Calculated properties

Ta5Fe (Cmmm), spins alternating (010) planes
functional: PBEsol
net magnetization: 0.00 μB/atom